Simulation summary

| crystal | symmetry | functional | conventional cell volume [Å³] | number of formula units Z |
|---|---|---|---|---|
| Mg2Zr4O | C2/m | r2SCAN meta-GGA | 277.5 | 2 |